crystal & space group & functional & result \\
\hline
hexagonal niobium disilicide & - & r2SCANh & unit-cell volume 130.0 Å³; number of formula units Z 3 \\
AlIn$_2$GaN$_4$ & Cm, no. 8 & DFT (PBEsol) & unit-cell volume 418.7 Å³; number of atoms in the cell 32; volume per atom 13.08 Å³ \\
Al$_{7}$N$_{8}$Y & P3m1 & CHGNet 0.3.0 (machine-learned potential) & unit-cell volume 184.5 Å³; number of atoms in the cell 16 \\
Co$_{4}$GeNi$_{4}$Si$_{3}$ & Pm & DFT (PBE) & unit-cell volume 132.9 Å³; number of atoms in the cell 12; volume per atom 11.07 Å³ \\
Ag4SSe & Amm2 & DFT (PBE) & unit-cell volume 284.0 Å³; number of atoms in the cell 12; volume per atom 23.66 Å³ \\
PtSSn & Pca2$_{1}$ & PET-MAD-S 1.6 (machine-learned potential) & unit-cell volume 234.6 Å³; number of atoms in the cell 12; volume per atom 19.55 Å³ \\
lanthanum stannate pyrochlore & - & PET-OMAD-S (machine-learned potential) & unit-cell volume (Z = 8) 1236 Å³; volume per atom 14.04 Å³ \\
ReSTe & R3m & DFT-LDA & unit-cell volume (hexagonal axes, 9 atoms) 179.5 Å³; volume per atom 19.95 Å³ \\
mercury telluride & P3$_{2}$21 & SevenNet-l3i5+D3(BJ) (machine-learned potential) & unit-cell volume (6 atoms) 180.7 Å³; volume per atom 30.11 Å³ \\
C$_{2}$GeSi & R3m & DFT (r2SCAN) & unit-cell volume (hexagonal axes) 139.3 Å³; number of formula units Z 3 \\
SmPtF7 & P21/c & DFT (r2SCAN) & unit-cell volume (36 atoms) 526.3 Å³ \\
BaNpO$_{4}$(OH)·H$_{2}$O & P-1 & r2SCAN+rVV10 & unit-cell volume (22 atoms) 282.0 Å³ \\
MoAg & Pm-3m & mBEEF & unit-cell volume 32.28 Å³; number of atoms in the cell 2; volume per atom 16.14 Å³ \\
AlCTaTi & P6$_{3}$mc & r2SCAN+SOC & unit-cell volume (Z = 2) 112.0 Å³ \\
InAlPSb & Pmm2 & PET-MAD-S 1.6 (machine-learned potential) & unit-cell volume (8 atoms) 216.8 Å³ \\
BaNpO$_{6}$Tc & P312 & r2SCAN+U & unit-cell volume (9 atoms) 148.1 Å³ \\
lithium nitride hydride & I4$_{1}$/a & r2SCAN+rVV10 & unit-cell volume (Z = 4) 228.2 Å³ \\
Cl$_{8}$HfZr & P2 & DFT-LDA & unit-cell volume 248.3 Å³; number of formula units Z 1; volume per atom 24.83 Å³ \\
AlCuIrTa & Pmmm & DFT (r2SCAN) & unit-cell volume (4 atoms) 58.88 Å³ \\
Hf2AlGe & Amm2 & DFT (PBEsol) & unit-cell volume 144.9 Å³; number of formula units Z 2; volume per atom 18.11 Å³ \\
HfNi$_{2}$Ru$_{6}$Sc$_{3}$ & R3m & DFT (PBEsol) & unit-cell volume (hexagonal axes, Z = 3) 546.8 Å³; volume per atom 15.19 Å³ \\
As$_{3}$ScSe$_{6}$ & P2/m & r2SCAN+rVV10 & unit-cell volume 487.8 Å³; number of formula units Z 2 \\
molybdenum trichloride & Pm-3m & AM05 & unit-cell volume (Z = 1) 104.7 Å³ \\
Al$_{2}$BaHfO$_{6}$ & I-42m & DFT (r2SCAN) & unit-cell volume (Z = 2) 213.5 Å³ \\